Calculated properties

Compound	Space group	System	Method	Remark	Result
Na2BeB2O5	C2/c, #15	300 K	DFT-r2SCAN	-	median phonon group velocity (heat-carrying modes, κ_max direction) 2.5 km/s; median relaxation time τ of the heat carriers in the direction of maximum thermal conductivity 2.6 ps
ZnO	P6_3mc, #186	-	r2SCAN + SOC	The undoped crystal's own electrons and holes change the coefficient by 10 μV/K or more up to 10¹⁸ per cm³ at 900 K, and the second set's often at heavier doping and lower temperature too. Those values hang on the gap, and on giving electrons and holes the same relaxation time. r2SCAN usually makes a gap too narrow. HSE06 gives these bands a gap of 2.45 eV	undoped a-axis Seebeck coefficient at 900 K -512 uV/K; intrinsic c-axis thermopower at 900 K -549 uV/K
AgCuAl2S4	I-4, #82	-	DFT-r2SCAN	-	G-modulus 28 GPa; tensile modulus 76 GPa
orthorhombic Nb2B3 (010) on top of orthorhombic Ca2Ge (100)	-	-	r2SCAN+rVV10	-	d_min (film–substrate) 2.59 Å; interfacial dipole 2.57 eV